Simulation summary

At the PBEsol level, HfTeH2 [Pmn21] shows a Hill-averaged shear modulus G_H of 68.75 GPa, a Young's modulus (Voigt–Reuss–Hill average) of 166.0 GPa, a Poisson's ratio (Voigt–Reuss–Hill average) of 0.207, a longitudinal acoustic velocity (polycrystalline average) of 4.398 km s⁻¹, a v_t (polycrystal) of 2.672 km s⁻¹ and a Debye temperature (elastic) of 371.1 K.

At the r²SCAN level, AgAlSiO4 [I-4] shows a Hill-averaged shear modulus G_H of 34.14 GPa, a Young's modulus (Voigt–Reuss–Hill average) of 90.71 GPa, an elastic modulus C11 of 135.4 GPa, an elastic modulus C12 of 51.41 GPa and an elastic modulus C13 of 74.26 GPa.

According to r2SCAN+D3(BJ), C6H8N3S5Re [P-1] has a Hill-averaged shear modulus G_H of 4.72 GPa, a Young's modulus (Voigt–Reuss–Hill average) of 12.59 GPa and a Poisson's ratio (Voigt–Reuss–Hill average) of 0.334.

According to PET-OMat-S (machine-learned potential), Mg2HfIn [P4/mmm] has a Hill-averaged shear modulus G_H of 44.26 GPa, a Young's modulus (Voigt–Reuss–Hill average) of 108.3 GPa, an elastic modulus C11 of 111.1 GPa, an elastic modulus C12 of 60.19 GPa, an elastic modulus C13 of 37.58 GPa and an elastic modulus C33 of 100.5 GPa.